Simulation summary

ScPtSi (Pnma) was studied in r2SCAN, where its elastic compliance S$_{11}$ at 0 K equals 5.41 1/TPa, its elastic compliance S$_{22}$ at 0 K equals 5.74 1/TPa, its elastic compliance S$_{33}$ at 0 K equals 6.06 1/TPa, its elastic compliance S$_{12}$ at 0 K equals -0.81 1/TPa, its elastic compliance S$_{13}$ at 0 K equals -1.45 1/TPa and its elastic compliance S$_{23}$ at 0 K equals -3.12 1/TPa.
Y$_{3}$GaO$_{6}$ (Cmc2$_{1}$) was studied in r2SCAN, where its elastic compliance S$_{11}$ at 0 K equals 4.46 1/TPa, its elastic compliance S$_{22}$ at 0 K equals 4.82 1/TPa, its elastic compliance S$_{33}$ at 0 K equals 3.86 1/TPa, its elastic compliance S$_{12}$ at 0 K equals -1.04 1/TPa, its elastic compliance S$_{13}$ at 0 K equals -1.00 1/TPa and its elastic compliance S$_{23}$ at 0 K equals -1.10 1/TPa.